DFT results

* Ba2HFBr2 [P-4m2]: r2SCANh unit-cell volume 152.2 Å³, number of formula units Z 1
* Ag1 Cu1 Ga4 [P4/mmm]: PET-OMAD-S (machine-learned potential) conventional cell volume 103.8 Å³, number of atoms in the cell 6
* O8 Ti1 V2 Zr1 [Cm]: MACE-MPA-0 (machine-learned potential) unit cell volume (24 atoms) 312.8 Å³, volume per atom 13.03 Å³
* BiCmV2O8 [I-4m2]: r²SCAN volume of the unit cell (24 atoms) 343.0 Å³